Calculated properties

compound	symmetry	case	method	remark	heat of formation [eV atom⁻¹]
ZrTi₂C	P6₃/mmc	-	r²SCAN	-	-0.52
Fr2CoMnS4	Fddd	-	r2SCAN+rVV10	-	-1.02
RbAgZrSe₃	P2₁/m	-	r2SCAN+rVV10	-	-1.27
BaCrₓCo₁₋ₓP₂O₇ (x = 0.75)	P1̄	substitutionally disordered alloy	r2SCAN+U	-	-2.72
ordered BaPtZn₀.₅Cd₀.₅	C2/m	-	r2SCAN+SOC	doubtful: it includes the strain energy of another functional's geometry	-0.66
LuLaO2	R-3m	-	vdW-DF-C09	doubtful: it includes the strain energy of another functional's geometry	-3.19
VCoPdPt	I-4m2	-	r²SCAN	-	-0.29
CoNb2O6	Pbcn	-	B3LYP	-	-2.66
ZrNb₃Mn₈	Cm	-	r²SCAN	-	-0.06
TiMo₄Cu	F4̄3m	-	PBEsol	-	0.40
ScNi₂P₂	I4/mmm	-	r²SCAN	-	-1.01
MgNiIn₄	I4/mcm	-	r²SCAN	-	-0.12